Simulation summary

Task: estimate the PET-OMAD-S (machine-learned potential) result for RhAg$_{3}$Sc$_{4}$ in Im$\bar{3}$m.
Answer: directionally averaged linear coefficient of thermal expansion (CTE) at 300 K 15.55 10⁻⁶/K, Grüneisen constant γ at 300 K 2.144, heat capacity at constant pressure (300 K) 196.96 J/(mol K) and standard entropy at 298.15 K 313.04 J/(mol K)